First-principles data

DFT-r2SCAN predicts that HgSiO₂ (Fd3̄m) has a magnetic moment per formula unit of 0.00 μB. DFT-r2SCAN gives MgCl₂ (Pnma) a magnetic moment of 0.00 μB/formula unit. vdW-DF-cx gives Sc3CoZn2 (P4/mmm) a net moment of 0.00 μB/formula unit. r2SCAN+rVV10 gives Cs₃Ba₂SrBi₃ (Amm2) a magnetic moment of 0.00 μB/formula unit. DFT-PBEsol predicts that TiSTe (P6̄m2) has a magnetic moment of 0.08 μB per formula unit. r2SCAN+rVV10 predicts that MgHgO2 (R-3m) has a total magnetic moment of 0.00 μB per formula unit. DFT-r2SCAN gives La₃MnFeS₇ (P6₃) a magnetic moment per formula unit of 0.00 μB. DFT-r2SCAN gives BiOF (Pnma) a net magnetic moment of 0.00 μB per formula unit.